DFT results

Task: estimate the r2SCAN+rVV10 result for BaIn2Te in Cmcm.
Answer: width of the photon-energy interval showing hyperbolic behaviour 0.61 eV, chroma in the L*a*b* color space 14, CIE 1976 lightness (L*) 80, a* (CIE 1976 L*a*b*) -2, CIELAB b* 14 and smallest principal plasma frequency ħω_p 2.40 eV

Q: What does DFT (r2SCAN) give for Mo3Ag in #221?
A: The softest optical mode frequency at q = 0 (negative if unstable) is 155.8 cm⁻¹, the electron-phonon coupling parameter is 0.492 and the electronic mean free path at T = 300 K is 7.009 nm.

Q: What does DFT (r2SCAN) give for LuRe2 in #227?
A: The density is 16.89 g/cm³, the decomposition energy ΔE_d (compound minus competing phases) is 33 meV/atom, the energy of cohesion is 6.78 eV atom⁻¹ and the density of states at the Fermi level is 0.66 per eV per atom.

Q: What does DFT (r2SCAN) give for KAg2PbTe4 in #107?
A: The density is 6.68 g/cm³, the decomposition energy ΔE_d (compound minus competing phases) is 41 meV/atom, the energy of cohesion is 2.72 eV atom⁻¹ and the density of states at the Fermi level is 0.23 per eV per atom.

Q: What does DFT (PBE) give for Hf2TaC2N in #164?
A: The E_form is -1.17 eV atom⁻¹.

Task: estimate the DFT (PBE) result for SnCN2 in R-3m.
Answer: CBM effective mass 0.49 m0

Q: What does DFT (r2SCAN) give for Zn2NiO4 in #65?
A: The magnetic moment is 0.00 μB/atom.

Task: estimate the DFT (LDA) result for a freestanding sheet of Hf2ZrSe6 in #12 (2 layers thick) (remark: doubtful: it includes the strain energy of another functional's geometry).
Answer: cleavage energy 0.35 J/m²